Calculations on a (100)-oriented surface of orthorhombic NbO5V (space group Pnma) (terminated by O over V) with r²SCAN yield a surface formation energy of 0.5 J/m^2.
With r²SCAN, we obtain for a (30-31)-oriented surface of hexagonal Al2Pt3Sr (space group P6/mmm) a surface formation energy of 1.4 J/m^2.